## Rb2AgCrS4 (Fddd)
r²SCAN+rVV10 results
density of states effective mass for electrons: 7.3 m_0
conduction band effective density of states Nc at 300 K: 4.9e+20 cm^-3
energy of the next same-spin conduction band above the lowest conduction band: 0.00 eV
hole effective mass: 3.0 m_0
valence band DOS mass: 6.5 m_0
effective valence band density of states (300 K): 4.2e+20 cm^-3

## monoclinic RbNaRuO4 (P21/m)
r2SCAN results
density of states effective mass for electrons: 16 m_0
conduction band effective density of states Nc at 300 K: 1.7e+21 cm^-3
energy of the next same-spin conduction band above the lowest conduction band: 0.01 eV
valence band DOS mass: 21 m_0
effective valence band density of states (300 K): 2.4e+21 cm^-3
E(VB) − E(VB−1) in the spin channel of the valence-band maximum: 0.02 eV